Calculated properties

Na₃VOS₃ in Cmc2₁, No. 36
functional: DFT-r2SCAN
isochoric heat capacity (50 K): 51.2 J/(mol K)
isochoric heat capacity (100 K): 108.0 J/(mol K)
isochoric heat capacity (200 K): 156.0 J/(mol K)
isochoric heat capacity (298 K): 174.4 J/(mol K)
isochoric heat capacity (600 K): 192.0 J/(mol K)
isochoric heat capacity (1000 K): 196.8 J/(mol K)

Mg₃Zr₂NbN₆ in C2/m, No. 12
functional: DFT-r2SCAN
energy above hull: 52 meV/atom
cohesive energy: 5.76 eV/atom
states at Fermi level: 0.17 per eV per atom
unenhanced Sommerfeld coefficient: 4.8 mJ/(mol K²)
density: 5.39 g/cm³